At the DFT (r2SCAN) level, orthorhombic perovskite TbRhO3 shows an elastic stiffness C44 of 44.7 GPa, an elastic stiffness C55 of 130 GPa and an elastic stiffness C66 of 87.4 GPa.

According to DFT (r2SCAN), Ba2AuSi2 in C2/m, No. 12 has an elastic stiffness C46 of 4.2 GPa.